Calculated properties

r2SCAN+U shifted to the HSE06 gap run on MgNiAs2O7 (space group P2_1/c) finished: n(0) = 1.76, electronic contribution to the dielectric constant = 3.11, index of refraction n for 589 nm light = 1.79, zero-frequency electronic birefringence Δn(0) = 0.056, 589 nm birefringence = 0.059, Abbe number = 44
strained cells' stresses (r2SCAN+rVV10) run on PtS2 (space group P-3m1) finished: longitudinal elastic constant supplied to AMSET = 97 GPa
r²SCAN run on Rb2MgMnH6 (space group P-3m1) finished: energy separation to the next valence band of the same spin = 0.38 eV
r²SCAN run on Cr2CN (space group P6_3/mmc), (10-10) face finished: work function Φ = 4.35 eV
HISS+SOC run on BeGeN2, (110) film, about 7 Å thick (on the ordered crystal's own axes) finished: computed minimum direct band gap = 3.754 eV
dielectric-dependent PBE0 run on GaN/a-Ta0.7Si0.3O2.01N0.22 interface (remark: a learned potential made the glass) finished: computed gate dielectric bandgap = 5.571 eV
HSE06 + SOC run on Al0.5Ga0.5As/In0.3125Al0.25Ga0.4375As0.25P0.75 on GaAs(001) finished: conduction band discontinuity ΔE_c (positive if higher in the second layer) = -0.0851 eV, valence band discontinuity ΔE_v (positive if higher in the first layer) = 0.190 eV, computed energy gap of the first layer = 1.96 eV, computed energy gap of the second layer = 2.06 eV
r2SCAN+rVV10 run on WMo3Te4S4 (space group P-6m2), at 300 K finished: median group speed of heat-carrying modes in the direction of best heat conduction = 2.3 km s⁻¹, κ-weighted median phonon lifetime for transport along the most conductive direction = 45 ps